crystal  symmetry  case  method  remark  result
Ba₂TeSe  P4/mmm  -  MS2  -  calculated band gap 1.1 eV
BaTaSe₃  P6₃/mmc  -  r2SCAN+rVV10  -  incompressibility 53 GPa
MnCo2Pt4Ni  P2/m  -  r2SCAN  doubtful: it includes the strain energy of another functional's geometry  formation energy per atom -0.3 eV/atom
Zr₅Si₃P  P6₃/mcm  -  r2SCAN  -  imaginary part of the interband dielectric function at 3 eV 14; imaginary part of the interband dielectric function at 5 eV 13
monoclinic indium orthotantalate  -  -  r2SCAN with independent particles and HSE06's gap, at long wavelengths  -  static birefringence Δn (IPA) 0.062; static refractive index in the independent-particle approximation 2.06
Mg5RhPt4  P4/mmm  -  r2SCAN  -  imaginary part of the interband dielectric function at 3 eV 8.3; imaginary part of the interband dielectric function at 5 eV 5.0
SrMo0.25Ge0.75O3  Pm-3m  random alloy  r2SCAN+U  -  site-averaged size of the atomic-sphere spin moment on molybdenum 1.02 μ_B
RuIr₄Ga₅  P4/mmm  -  r2SCAN  -  incompressibility 244 GPa
Sr₂Pd₁₅Bi₂  R3̄m  -  r2SCAN  -  average QTAIM charge of Sr 1.43 e; average QTAIM charge of Pd -0.27 e; average QTAIM charge of Bi 0.57 e
VCu₂Bi  P2₁/c  -  r2SCAN+rVV10  -  formation energy per atom 0.1 eV/atom
LaZnPO  P4/nmm  -  HSE06  -  ion-clamped dielectric constant 7.67; refractive index 2.77; birefringence 0.351; below-bandgap Fresnel reflectance 0.220; high-frequency polarizability α∞ 11.9 Å³ per formula unit
BiVSe₂  C2  -  r2SCAN  -  distance between the nearest vanadium and selenium atoms 2.44 Å; distance between the nearest bismuth and selenium atoms 2.88 Å
CsAlSe₂  Ama2  -  RS-DDH  -  calculated direct gap Eg,dir 4.743 eV
Sr₄Ga₆O₁₃  I4̄3m  -  derived from HSE06, and from the study of self-trapping (r2SCAN, with the carrier's self-interaction removed), with any spin-orbit correction  -  calculated Eg (incl. any SOC shift) − STH level depth 2.39 eV
TiMoNiAu  P4mm  -  r2SCAN  -  formation energy per atom -0.1 eV/atom
AgInTe2  P-4m2  -  HSE06 with spin–orbit coupling  -  intrinsic S at 300 K -537 uV/K; intrinsic S at 600 K -282 uV/K; intrinsic S at 900 K -196 uV/K
BaTiIrO₆  P312  -  r2SCAN  -  K/μ 2.64; longitudinal wave velocity 5.02 km s⁻¹; transverse sound velocity 2.52 km s⁻¹; average acoustic velocity 2.82 km s⁻¹; Debye temp. 341 K; κL,min 0.92 W/m·K
K₂GeH₂  P1̄  (11̄0) surface plane  r2SCAN  -  surface formation energy 0.1 J/m2
Cs₂DyPu₂S₆  C2/m  -  r2SCAN+rVV10  4f levels left out  total magnetization excluding 4f moments 9 μB per formula unit; non-4f contribution to the magnetisation 0.30 T; spin polarization P at EF (%, excl. 4f moments) 100
Hf3ZrGa2  Fmm2  -  r2SCAN  -  N(EF) with SOC 0.85 per eV per atom
BiSbSeTe₂  -  Sn incorporated on the Sb sublattice in a sheet, 1 out of 7  HSE06  doubtful  ionization potential (IP) 5.3 eV
Au₂WSiTe₅  P1̄  -  r2SCAN+rVV10  -  mass per unit volume 8.20 g/cc; energy relative to competing phases 139 meV/atom; cohesive energy per atom 3.69 eV/atom; D(EF) 0.24 per eV per atom
Nb₃WMo₄  P4/mmm  -  rSCAN  -  electronic density of states near the Fermi level (within about 0.2 eV) 0.508 states/eV per atom
La2InSi2  Immm  -  PET-MAD-S 1.6 (machine-learned potential)  -  arithmetic mean of the Voigt and Reuss shear moduli 34.26 GPa; VRH-averaged elastic modulus E 85.12 GPa; VRH Poisson's ratio 0.242; longitudinal acoustic velocity (polycrystalline average) 4.124 km s⁻¹; polycrystalline transverse sound velocity 2.405 km s⁻¹; θD from elastic constants 271.0 K
Sc₅Ni₄Ru  P4/mmm  -  r2SCAN  -  incompressibility 122 GPa
Nb₂Te₂Se  C2/m  neutral vacancy on the Se sublattice, Se-rich chemical potentials  r2SCAN  -  ΔEf 3.3 eV
Ti₂GeC  R3̄m  -  r2SCAN  -  density of electronic states at εF 0.54 per eV per atom
ZnNiF₄  C2/c  -  r2SCAN+U  -  magnetization M 0.0 μB per atom
C₃₂H₃₆Al₂Cl₂CrN₂S₂  P1̄  -  r2SCAN+rVV10 shifted to the HSE06 gap  -  RI at 589 nm (30° from the c axis) 1.64; refractive index at 589 nm in a direction 40° from the b axis 1.85; refractive index at 589 nm for light polarized at 23° to a 1.88
yavapaiite-type BaGe(PO4)2  C2/m  Al on Ge's site  r2SCAN with HSE06 band edges  further charges may be stable  trap level Et − Ev (0/-) 1.64 eV; trap depth Ec − Et (0/-) 4.90 eV
BaSnS₃  C2/m  -  r2SCAN+SOC  -  V/N 26 Å3/atom
Sr₃InAs₃  Pnma  -  HSE06  -  calculated Eg^dir 1.15 eV; calculated fundamental gap including spin–orbit effects 1.08 eV